{"compound": "RbAgZrSeS2", "space_group": "#11", "method": "r2SCAN+rVV10", "energy above the ground-state hull [meV per atom]": 0.0, "cohesive energy [eV per atom]": 4.51, "calculated density [g/cc]": 4.75}
{"compound": "Ba3LuRu2O9", "space_group": "#194", "method": "r2SCAN", "energy above the ground-state hull [meV per atom]": 0.0, "cohesive energy [eV per atom]": 5.77, "calculated density [g/cc]": 7.22}
{"compound": "Na3PuBr7", "space_group": "#8", "method": "r2SCAN+rVV10", "energy above the ground-state hull [meV per atom]": 71, "cohesive energy [eV per atom]": 3.22, "calculated density [g/cc]": 4.14, "formation energy per atom including spin-orbit coupling [eV per atom]": -1.640}
{"compound": "LiNdTi2O6", "space_group": "#26", "method": "r2SCAN", "remark": "4f levels left out", "energy above the ground-state hull [meV per atom]": 13, "calculated density [g/cc]": 5.06}
{"compound": "Zr3Pt4Sb4", "space_group": "#121", "method": "r2SCAN", "energy above the ground-state hull [meV per atom]": 0.0, "cohesive energy [eV per atom]": 5.56, "calculated density [g/cc]": 10.02, "formation energy per atom including spin-orbit coupling [eV per atom]": -1.004}
{"compound": "In2TeO6", "space_group": "#136", "method": "r2SCAN", "energy above the ground-state hull [meV per atom]": 24, "cohesive energy [eV per atom]": 4.24, "calculated density [g/cc]": 6.77, "formation energy per atom including spin-orbit coupling [eV per atom]": -1.548}
{"compound": "Sr3Ge2O7", "space_group": "#139", "method": "r2SCAN", "energy above the ground-state hull [meV per atom]": 76, "cohesive energy [eV per atom]": 5.33, "calculated density [g/cc]": 5.93}
{"compound": "PbInSeI", "space_group": "R3m", "method": "r2SCAN+rVV10", "energy above the ground-state hull [meV per atom]": 66, "cohesive energy [eV per atom]": 3.02, "calculated density [g/cc]": 6.40, "formation energy per atom including spin-orbit coupling [eV per atom]": -0.481}
{"compound": "Hg2GeS4", "space_group": "#82", "method": "r2SCAN", "energy above the ground-state hull [meV per atom]": 12, "cohesive energy [eV per atom]": 2.67, "calculated density [g/cc]": 5.95, "formation energy per atom including spin-orbit coupling [eV per atom]": -0.306}
{"compound": "Na6MnTe4", "space_group": "#186", "method": "r2SCAN+rVV10", "energy above the ground-state hull [meV per atom]": 6, "cohesive energy [eV per atom]": 2.86, "calculated density [g/cc]": 3.54, "formation energy per atom including spin-orbit coupling [eV per atom]": -1.012}
{"compound": "CsPu2O6", "space_group": "#2", "method": "r2SCAN+U", "energy above the ground-state hull [meV per atom]": 63, "calculated density [g/cc]": 6.81}
{"compound": "Sr3MgGeN4", "space_group": "#52", "method": "r2SCAN", "energy above the ground-state hull [meV per atom]": 0.0, "cohesive energy [eV per atom]": 4.20, "calculated density [g/cc]": 4.68}
{"compound": "KNaZrSe3", "space_group": "#15", "method": "r2SCAN+rVV10", "energy above the ground-state hull [meV per atom]": 59, "cohesive energy [eV per atom]": 4.20, "calculated density [g/cc]": 3.70}
{"compound": "NaCuMnCl5", "space_group": "C2/c", "method": "r2SCAN+U+rVV10", "energy above the ground-state hull [meV per atom]": 149, "calculated density [g/cc]": 2.66}
{"compound": "Na3PrY2Te6", "space_group": "#12", "method": "r2SCAN+rVV10", "remark": "4f levels left out", "energy above the ground-state hull [meV per atom]": 3, "calculated density [g/cc]": 5.01, "formation energy per atom including spin-orbit coupling [eV per atom]": -1.561}
{"compound": "Sr2YOsO6", "space_group": "P21/c", "method": "r2SCAN", "energy above the ground-state hull [meV per atom]": 0.0, "cohesive energy [eV per atom]": 6.04, "calculated density [g/cc]": 6.63, "formation energy per atom including spin-orbit coupling [eV per atom]": -2.755}
{"compound": "C3H8AgN5S3", "space_group": "#15", "method": "r2SCAN+rVV10", "energy above the ground-state hull [meV per atom]": 57, "cohesive energy [eV per atom]": 4.09, "calculated density [g/cc]": 2.24}
{"compound": "SrAl4S7", "space_group": "Pmn21", "method": "r2SCAN", "energy above the ground-state hull [meV per atom]": 42, "cohesive energy [eV per atom]": 4.54, "calculated density [g/cc]": 2.51}
{"compound": "RbLi2BN2", "space_group": "#139", "method": "r2SCAN", "energy above the ground-state hull [meV per atom]": 4, "cohesive energy [eV per atom]": 4.08, "calculated density [g/cc]": 3.07}
{"compound": "TlAlF4", "space_group": "C2/c", "method": "r2SCAN", "energy above the ground-state hull [meV per atom]": 0.0, "cohesive energy [eV per atom]": 4.79, "calculated density [g/cc]": 6.25, "formation energy per atom including spin-orbit coupling [eV per atom]": -3.230, "measured": "TlAlF4 (tetragonal, P4/mmm): density = 6.09 g/cm³"}
{"compound": "ThB4O8", "space_group": "C2/c", "method": "r2SCAN", "energy above the ground-state hull [meV per atom]": 0.0, "cohesive energy [eV per atom]": 7.06, "calculated density [g/cc]": 5.95, "formation energy per atom including spin-orbit coupling [eV per atom]": -2.952}
{"compound": "Mg5ZnCl12", "space_group": "#12", "method": "r2SCAN+rVV10", "energy above the ground-state hull [meV per atom]": 4, "cohesive energy [eV per atom]": 3.56, "calculated density [g/cc]": 2.58}
{"compound": "GdOI", "space_group": "#129", "method": "r2SCAN+rVV10", "energy above the ground-state hull [meV per atom]": 0.0, "cohesive energy [eV per atom]": 5.86, "calculated density [g/cc]": 6.90, "formation energy per atom including spin-orbit coupling [eV per atom]": -2.986}
{"compound": "CoGeIrO6", "space_group": "#163", "method": "r2SCAN+U", "energy above the ground-state hull [meV per atom]": 89, "calculated density [g/cc]": 7.43, "formation energy per atom including spin-orbit coupling [eV per atom]": -1.264}
{"compound": "RbAgBiCl6", "space_group": "#5", "method": "r2SCAN+rVV10", "energy above the ground-state hull [meV per atom]": 66, "cohesive energy [eV per atom]": 2.84, "calculated density [g/cc]": 3.55, "formation energy per atom including spin-orbit coupling [eV per atom]": -1.191}
{"compound": "In3PaSn2Te6", "space_group": "#12", "method": "r2SCAN+rVV10", "energy above the ground-state hull [meV per atom]": 64, "cohesive energy [eV per atom]": 3.53, "calculated density [g/cc]": 6.51, "formation energy per atom including spin-orbit coupling [eV per atom]": -0.464}
{"compound": "Be2SnSiP4", "space_group": "#82", "method": "r2SCAN", "energy above the ground-state hull [meV per atom]": 18, "cohesive energy [eV per atom]": 3.99, "calculated density [g/cc]": 3.29, "formation energy per atom including spin-orbit coupling [eV per atom]": -0.358}
{"compound": "Rb2RhF5", "space_group": "#123", "method": "r2SCAN", "energy above the ground-state hull [meV per atom]": 27, "cohesive energy [eV per atom]": 3.89, "calculated density [g/cc]": 4.01}
{"compound": "ordered KI0.25Cl0.75", "space_group": "#65", "method": "r2SCAN+rVV10", "energy above the ground-state hull [meV per atom]": 26, "cohesive energy [eV per atom]": 3.25, "calculated density [g/cc]": 2.42, "formation energy per atom including spin-orbit coupling [eV per atom]": -2.110}
{"compound": "Cs2KSbBr6", "space_group": "#14", "method": "r2SCAN+rVV10", "energy above the ground-state hull [meV per atom]": 26, "cohesive energy [eV per atom]": 2.94, "calculated density [g/cc]": 3.87, "formation energy per atom including spin-orbit coupling [eV per atom]": -1.514}
{"compound": "CuCoBrCl3", "space_group": "#1", "method": "r2SCAN+U+rVV10", "energy above the ground-state hull [meV per atom]": 96, "calculated density [g/cc]": 3.41}
{"compound": "Rb2GdYS4", "space_group": "#164", "method": "r2SCAN+rVV10", "energy above the ground-state hull [meV per atom]": 1, "cohesive energy [eV per atom]": 4.98, "calculated density [g/cc]": 4.16}